compound & symmetry & theory & remark & result \\
\hline
Zn3BeS4 & R3m & r²SCAN, harmonic & - & edge wavenumber ratio ν$_{high}$/ν$_{low}$ for the first gap in the r2SCAN lattice vibration spectrum (1 in the absence of a gap) 1.13; zero-point energy (ZPE) calculated with r2SCAN 46.8 meV per atom; r²SCAN-calculated S$_{vib}$ at 298 K 206.4 J/(mol K) \\
amorphous Zn46Mg28Hf21In5 oxide & - & r²SCAN+rVV10 & a learned potential made the glass & vibrational entropy (300 K) 2.55 k_B per atom; zero-point energy 63.3 meV per atom \\